At the r2SCAN level, Tc2TiW in No. 225 shows a crystallographic density Dx of 11.91 g/cc, an energy relative to competing phases of -130 meV/atom, a cohesion energy of 6.75 eV atom⁻¹ and a N(EF) of 0.26 per eV per atom.
According to r2SCAN, Sc4TiGe3 in P-31m has a crystallographic density Dx of 4.80 g/cc, an energy relative to competing phases of 9 meV/atom, a cohesion energy of 4.93 eV atom⁻¹ and a N(EF) of 0.52 per eV per atom.